Computed values

Ag4SeTe (#7) by PET-MAD-S 1.6 (machine-learned potential) (remark: doubtful) -> unit cell volume (12 atoms) 263.8 Å³
LiLa2AuO2S2 (#115) by r²SCAN -> unit cell volume (8 atoms) 144.6 Å³
PtS (#84) by PET-OMat-S (machine-learned potential) -> unit cell volume 280.2 Å³, number of formula units Z 8
B2 NbRu (#221) by r²SCAN -> unit cell volume 31.66 Å³, number of formula units Z 1
FeNi3 (Pmmm) by WC -> volume of the unit cell 42.60 Å³, number of atoms in the cell 4
In3AsSb2 (#22) by HSE06 -> cell volume (Z = 4) 616.6 Å³, volume per atom 25.69 Å³
VClF (I41md) by r2SCAN+U -> unit-cell volume (Z = 8) 447.1 Å³
Cd2Sn2SeS2Te (#99) by SevenNet-l3i5 (machine-learned potential) -> volume of the conventional unit cell (8 atoms) 209.5 Å³
LaIn4 (Cmmm) by r²SCAN -> cell volume (20 atoms) 539.0 Å³
Mg2CoAl (P63/mmc) by SevenNet-l3i5 (machine-learned potential) -> unit-cell volume (8 atoms) 134.4 Å³, volume per atom 16.80 Å³
4Hb-TaS2 by LDA -> cell volume 211.7 Å³, number of formula units Z 4
TiPtSi (F-43m) by PET-OMat-S (machine-learned potential) -> cell volume V 204.9 Å³, number of formula units Z 4
MnFe3Co (#123) by r²SCAN -> unit-cell volume (10 atoms) 117.0 Å³, volume per atom 11.70 Å³
Pb4GeSn3 (#215) by PET-OMat-S (machine-learned potential) -> unit cell volume 308.9 Å³, number of atoms in the cell 8, volume per atom 38.61 Å³
GeC (#160) by r2SCAN+rVV10 -> unit cell volume (hexagonal axes) 497.4 Å³, number of atoms in the cell 42
Y3Cu2Ga (Cmcm) by r²SCAN -> cell volume V 535.4 Å³, number of atoms in the cell 24, volume per atom 22.31 Å³
Ni3S2 (R32) by rVV10 -> unit cell volume (hexagonal axes) 207.4 Å³, number of atoms in the cell 15
SrCaF4 (P4/mmm) by r²SCAN -> unit cell volume 88.69 Å³, number of atoms in the cell 6, volume per atom 14.78 Å³
wurtzite AlN (P63mc) by LDA -> unit cell volume (4 atoms) 40.84 Å³
ErMn2BSi (Cmcm) by GGA-PBE -> unit cell volume (20 atoms) 279.2 Å³
β-PtI2 (P21/c) by optB88-vdW -> cell volume 401.2 Å³, number of formula units Z 4
YScCSe (#187) by r²SCAN -> cell volume 146.7 Å³, number of atoms in the cell 8, volume per atom 18.34 Å³
Na3AuO2 (Ibam) by r²SCAN -> cell volume V 347.3 Å³, number of atoms in the cell 24
KGaS2 (#33) by r²SCAN -> volume of the unit cell 408.6 Å³, number of formula units Z 4